{"compound": "gold gallium oxide AuGaO₂", "space_group": "R3̄m, #166", "method": "r²SCAN", "K0 [GPa]": 179}
{"compound": "C₅H₈AgBrN₂", "space_group": "C2/m, #12", "method": "r²SCAN+rVV10", "E above hull [meV/atom]": 223, "E_coh per atom [eV atom⁻¹]": 4.30, "ρ [g/cc]": 2.57}
{"compound": "magnesium niobium cobalt boride MgNbCoB₆", "space_group": "Pmma, #51", "method": "PBEsol", "K0 [GPa]": 235}
{"compound": "rhombohedral perovskite lanthanum chromite", "method": "r²SCAN", "mean Cr spin magnetic moment including the spin polarization it induces [μ_B]": 2.93}